Computed values

* C1 Se1 Zr2 (R3̄m, rhombohedral): DFT (r2SCAN) wavelength of the dip in reflectivity 430 nm, reflectance R(λ_dip) 33 %
* Mg8Rh2Ir (C2/m): DFT (r2SCAN) DOS at the Fermi level (SOC included) 0.31 per eV per atom, SOC-corrected cohesive energy 3.11 eV/atom
* Co3 Fe2 (I4/mmm, tetragonal): the RPA on formation and cohesion (on r2SCAN's orbitals) (remark: from ferromagnetic hcp Co) RPA-calculated E_form -0.09 eV/atom
* Ag1 Al1 Mg2 Se4 (I4̄2m, tetragonal): r2SCAN+rVV10 volume per atom 25 Å3/atom
* Cm₂AsSe (R3̄m, rhombohedral): r2SCAN+rVV10 Cm-site μ_spin magnitude (incl. SO coupling) 6.60 μ_B
* S6 Sn1 Ta3 (P6₃/mcm, hexagonal): r2SCAN with spin–orbit coupling (remark: The undoped crystal's own electrons and holes change the coefficient by 10 μV/K or more up to 10²¹ per cm³ at 300 K, up to 10²¹ at 600 K and up to 10²¹ at 900 K, and the second set's often at heavier doping and lower temperature too. Those values hang on the overlap, and on giving electrons and holes the same relaxation time. r2SCAN can close a real gap. HSE06 gives these bands no gap) Seebeck coefficient Sa of the undoped material at 300 K 12 uV/K, Seebeck coefficient Sa of the undoped material at 600 K 22 uV/K, Seebeck coefficient Sa of the undoped material at 900 K 32 uV/K, undoped thermopower at 600 K with ∇T along c 19 uV/K, undoped thermopower at 900 K with ∇T along c 35 uV/K
* Cr1 O6 Se1 Tl1 (P312, trigonal): DFT (r2SCAN) ρλ figure of merit along the worst transport axis 946 ×10⁻¹⁶ Ω m²
* cubic indium(III) oxide (111): r2SCAN+rVV10 E_vac − E_VBM 6.5 eV [experiment: In2O3 (Ia-3): surface ionisation energy 8.15 eV]
* SrAgSeF (P4/nmm), at 300 K: DFT (r2SCAN) median group velocity of heat-carrying phonons along the direction of lowest thermal conductivity 2.1 km/s, median heat-carrier lifetime in the least thermally conductive direction 9.1 ps
* Ga1 Mn1 S7 Y3 (P6₃, hexagonal), T = 300 K: DFT (r2SCAN) a-axis κph within one 100 nm crystallite 1.1 W/(m·K), lattice thermal conductivity κL of an individual 100 nm crystallite along the b axis 1.1 W/(m·K), c-axis lattice thermal conductivity of a single 100 nm grain 1.9 W/(m·K)
* Al5 As1 Ga3 N7 (P3m1, trigonal): hybrid DFT (HSE06) DOS within ~0.4 eV of EF 0.055 states/eV per atom
* Mn2 N1 Rh1 (R3m, rhombohedral): DFT (r2SCAN) main component Vzz of the EFG tensor at Rh -2.34 ×10²¹ V/m², EFG asymmetry parameter η at the Rh site 0.04, main component Vzz of the EFG tensor at N -1.02 ×10²¹ V/m², EFG asymmetry parameter η at the N site 0.39, magnitude of CQ(N) 0.503 MHz, highest nuclear quadrupole resonance frequency of nitrogen 0.427 MHz
* La8NiAu2 (C2/m): DFT (r2SCAN) real part of the dielectric function at 633 nm -11, absorptive part ε2 of the complex permittivity for 633 nm light 23
* Au1 Ge1 P1 Se1 (R3m, rhombohedral): revTPSS (remark: doubtful: it includes the strain energy of another functional's geometry) heat of formation 0.1 eV/atom
* Bi1 Mo1 O4 (Cmcm, orthorhombic): r2SCAN+rVV10 (remark: with most of the surface rearranged) elongation of the Wulff polyhedron 1.1, degree of flatness of the equilibrium particle shape 1.11, dominant facet family's share of the equilibrium crystal shape (ECS) area 37 %, sphericity of the equilibrium crystal shape 0.944
* Cu₂CdSiSeS₃ (Pmn2₁, orthorhombic), random alloy: DFT (r2SCAN) average first-neighbour Cu–Se interatomic distance 2.43 Å, average first-neighbour Cu–S interatomic distance 2.30 Å, average first-neighbour Cd–Se interatomic distance 2.64 Å, average first-neighbour Cd–S interatomic distance 2.56 Å, average first-neighbour Si–Se interatomic distance 2.28 Å, average first-neighbour Si–S interatomic distance 2.15 Å